First-principles data

- PtCaSi3 (space group No. 107): r2SCAN meta-GGA convex hull distance ΔE_hull 12 meV per atom, cohesive energy per atom 5.04 eV atom⁻¹, density of states at the Fermi level 0.27 per eV per atom, bare Sommerfeld coefficient 3.20 mJ/(mol K²), crystal density 6.03 g cm⁻³, formation energy E_f calculated with spin–orbit coupling (SOC) -0.681 eV atom⁻¹
- Ti2MoRh (space group P4/mmm): r2SCAN meta-GGA convex hull distance ΔE_hull 16 meV per atom, cohesive energy per atom 5.66 eV atom⁻¹, density of states at the Fermi level 0.61 per eV per atom, bare Sommerfeld coefficient 5.76 mJ/(mol K²), crystal density 8.13 g cm⁻³
- In4Ni (space group No. 221): PBEsol+DMFT Sommerfeld parameter γ 7.655 mJ/(mol K²)
- GaAuNi3La (space group No. 10): r2SCAN meta-GGA convex hull distance ΔE_hull 34 meV per atom, cohesive energy per atom 4.50 eV atom⁻¹, density of states at the Fermi level 0.60 per eV per atom, bare Sommerfeld coefficient 8.52 mJ/(mol K²), crystal density 10.05 g cm⁻³, formation energy E_f calculated with spin–orbit coupling (SOC) -0.486 eV atom⁻¹
- V3SiC (space group No. 62): r2SCAN meta-GGA convex hull distance ΔE_hull 0.0 meV per atom, cohesive energy per atom 5.92 eV atom⁻¹, density of states at the Fermi level 0.51 per eV per atom, bare Sommerfeld coefficient 6.05 mJ/(mol K²), crystal density 5.63 g cm⁻³
- BaNa3Si3 (space group No. 176): r2SCAN meta-GGA convex hull distance ΔE_hull 24 meV per atom, cohesive energy per atom 2.96 eV atom⁻¹, density of states at the Fermi level 0.37 per eV per atom, bare Sommerfeld coefficient 6.02 mJ/(mol K²), crystal density 2.38 g cm⁻³
- RhIrSrB2 (space group No. 22), m/n superlattice, m = 1, n = 1: PBEsol+DMFT Sommerfeld parameter γ 2.435 mJ/(mol K²)
- Mg2Pt3Si (space group R-3m): r2SCAN meta-GGA convex hull distance ΔE_hull 0.0 meV per atom, cohesive energy per atom 5.06 eV atom⁻¹, density of states at the Fermi level 0.24 per eV per atom, bare Sommerfeld coefficient 3.42 mJ/(mol K²), crystal density 11.44 g cm⁻³, formation energy E_f calculated with spin–orbit coupling (SOC) -0.847 eV atom⁻¹
- Cu4In3Sn (space group Pmm2): r2SCAN meta-GGA convex hull distance ΔE_hull 77 meV per atom, cohesive energy per atom 3.22 eV atom⁻¹, density of states at the Fermi level 0.30 per eV per atom, bare Sommerfeld coefficient 5.68 mJ/(mol K²), crystal density 8.43 g cm⁻³, formation energy E_f calculated with spin–orbit coupling (SOC) 0.031 eV atom⁻¹
- ScNb4Fe5 (space group P4/mmm): PBEsol+DMFT Sommerfeld parameter γ 65.04 mJ/(mol K²)
- IrHfSr2O6 (space group No. 225): r2SCAN meta-GGA convex hull distance ΔE_hull 14 meV per atom, cohesive energy per atom 6.15 eV atom⁻¹, density of states at the Fermi level 0.31 per eV per atom, bare Sommerfeld coefficient 7.2 mJ/(mol K²), crystal density 8.18 g cm⁻³, formation energy E_f calculated with spin–orbit coupling (SOC) -2.753 eV atom⁻¹
- amorphous Co49Fe40Hf11: r2SCAN meta-GGA (remark: a learned potential made the glass) vibrational entropy at 300 K 3.75 k_B per atom, ZPVE 34.5 meV per atom
- Co3Zr2Ge2 (space group No. 160): r2SCAN meta-GGA convex hull distance ΔE_hull 100 meV per atom, cohesive energy per atom 5.24 eV atom⁻¹, density of states at the Fermi level 0.59 per eV per atom, bare Sommerfeld coefficient 9.73 mJ/(mol K²), crystal density 8.02 g cm⁻³
- LuNb6Cl18 (space group R-3): r²SCAN+rVV10 phonon entropy Sph(50 K) 72 J/(mol K), phonon entropy Sph(100 K) 235 J/(mol K), phonon entropy Sph(200 K) 538 J/(mol K), phonon entropy Sph(298 K) 755 J/(mol K), phonon entropy Sph(600 K) 1168 J/(mol K), phonon entropy Sph(1000 K) 1482 J/(mol K)
- RhF4 (space group No. 43): r2SCAN meta-GGA phonon entropy Sph(50 K) 9.5 J/(mol K), phonon entropy Sph(100 K) 31.5 J/(mol K), phonon entropy Sph(200 K) 76.0 J/(mol K), phonon entropy Sph(298 K) 112.5 J/(mol K), phonon entropy Sph(600 K) 189.0 J/(mol K), phonon entropy Sph(1000 K) 250.5 J/(mol K)
- Rb2TeSe4 (space group No. 12): r²SCAN+rVV10 phonon entropy Sph(50 K) 65.8 J/(mol K), phonon entropy Sph(100 K) 149.8 J/(mol K), phonon entropy Sph(200 K) 257.6 J/(mol K), phonon entropy Sph(298 K) 324.8 J/(mol K), phonon entropy Sph(600 K) 445.2 J/(mol K), phonon entropy Sph(1000 K) 534.1 J/(mol K)
- In2Cu (space group No. 225): r2SCAN meta-GGA lowest zone-centre optic mode frequency (negative when imaginary) 122.6 1/cm, direction-averaged CLTE at room temperature 19.49 ppm/°C, overall Grueneisen parameter (T = 300 K) 2.007, CP(T = 300 K) 75.96 J/(mol K), S(298.15 K) 126.09 J/(mol K)
- Ba7CrB6O18 (space group No. 2): r²SCAN+U phonon entropy Sph(50 K) 80 J/(mol K), phonon entropy Sph(100 K) 227 J/(mol K), phonon entropy Sph(200 K) 486 J/(mol K), phonon entropy Sph(298 K) 688 J/(mol K), phonon entropy Sph(600 K) 1130 J/(mol K), phonon entropy Sph(1000 K) 1504 J/(mol K)
- Mo3V6Nb (space group No. 11): r2SCAN meta-GGA convex hull distance ΔE_hull 41 meV per atom, cohesive energy per atom 5.20 eV atom⁻¹, density of states at the Fermi level 0.99 per eV per atom, bare Sommerfeld coefficient 23.3 mJ/(mol K²), crystal density 7.90 g cm⁻³
- CrTi3Si4 (space group No. 166): PBEsol+DMFT Sommerfeld parameter γ 14.200 mJ/(mol K²)
- MoMnNi2 (space group I4/mmm): PBEsol+DMFT Sommerfeld parameter γ 45.36 mJ/(mol K²)
- TaTiCN (space group No. 160): PBEsol+DMFT Sommerfeld parameter γ 3.472 mJ/(mol K²)
- Bi4Sn3Ba2 (space group No. 2): r²SCAN+rVV10 convex hull distance ΔE_hull 60 meV per atom, cohesive energy per atom 3.27 eV atom⁻¹, density of states at the Fermi level 0.48 per eV per atom, bare Sommerfeld coefficient 10.17 mJ/(mol K²), crystal density 7.66 g cm⁻³, formation energy E_f calculated with spin–orbit coupling (SOC) -0.499 eV atom⁻¹
- Cr3W (space group No. 225): r2SCAN meta-GGA convex hull distance ΔE_hull 126 meV per atom, cohesive energy per atom 4.48 eV atom⁻¹, density of states at the Fermi level 0.20 per eV per atom, bare Sommerfeld coefficient 1.88 mJ/(mol K²), crystal density 10.55 g cm⁻³, formation energy E_f calculated with spin–orbit coupling (SOC) 0.134 eV atom⁻¹
- Ni3Pt2Co2 (space group No. 2): PBEsol+DMFT Sommerfeld parameter γ 106.47 mJ/(mol K²)
- Mn2CoB2 (space group Cmmm): r²SCAN, harmonic vibrational contribution to the entropy at 298 K using the r²SCAN functional 84.0 J/(mol K), highest Γ-point phonon frequency without LO-TO splitting (r2SCAN) 837 1/cm, softest unstable phonon frequency calculated with the r2SCAN functional (negative, or 0 if there is none) 0 1/cm, minimum optical phonon frequency at q = 0 (r2SCAN, imaginary given as negative) 238 1/cm, phonon DOS centroid (r2SCAN) 382 1/cm, zero-point energy (ZPE) calculated with r2SCAN 71.1 meV per atom
- BaO (space group F-43m): r²SCAN, quasi-harmonic to first order, at constant pressure, with the electrons' part, if any r2SCAN isobaric heat capacity at room temperature 45.8 J/(mol K) [experiment: BaO (Fm-3m): heat capacity = 47.8 J/(mol K) (298 K)]
- Zn4Ag3Sc (space group No. 123): r2SCAN meta-GGA convex hull distance ΔE_hull 80 meV per atom, cohesive energy per atom 2.43 eV atom⁻¹, density of states at the Fermi level 0.35 per eV per atom, bare Sommerfeld coefficient 6.56 mJ/(mol K²), crystal density 8.08 g cm⁻³
- Zn4Cu4La3 (space group No. 71): r2SCAN meta-GGA convex hull distance ΔE_hull 30 meV per atom, cohesive energy per atom 3.29 eV atom⁻¹, density of states at the Fermi level 0.61 per eV per atom, bare Sommerfeld coefficient 15.7 mJ/(mol K²), crystal density 6.97 g cm⁻³
- Zr2Pt9Cu (space group P4/mmm): r2SCAN meta-GGA convex hull distance ΔE_hull 5 meV per atom, cohesive energy per atom 6.33 eV atom⁻¹, density of states at the Fermi level 0.75 per eV per atom, bare Sommerfeld coefficient 21.1 mJ/(mol K²), crystal density 17.69 g cm⁻³, formation energy E_f calculated with spin–orbit coupling (SOC) -0.765 eV atom⁻¹
- Sc2Ni3Ge (space group P63/mmc): r2SCAN meta-GGA convex hull distance ΔE_hull 9 meV per atom, cohesive energy per atom 4.98 eV atom⁻¹, density of states at the Fermi level 0.46 per eV per atom, bare Sommerfeld coefficient 6.54 mJ/(mol K²), crystal density 6.68 g cm⁻³
- La3CuGa2 (space group Pnma): r2SCAN meta-GGA convex hull distance ΔE_hull 27 meV per atom, cohesive energy per atom 4.06 eV atom⁻¹, density of states at the Fermi level 0.58 per eV per atom, bare Sommerfeld coefficient 8.16 mJ/(mol K²), crystal density 6.33 g cm⁻³